According to PET-OMat-S (machine-learned potential), rock-salt potassium bromide has a unit cell volume of 302.7 Å³, a number of atoms in the cell of 8 and a volume per atom of 37.84 Å³.
At the PET-MAD-S 1.6 (machine-learned potential) level, HfZr2NbO8 (space group P-4m2) shows a unit cell volume (12 atoms) of 132.0 Å³.
At the mBEEF level, LiSrCuF6 (space group P312) shows a unit-cell volume of 119.5 Å³ and a number of formula units Z of 1.
At the MACE-MPA-0 (machine-learned potential) level, TaMoCN (space group Imm2) shows a unit cell volume of 85.07 Å³ and a number of atoms in the cell of 8.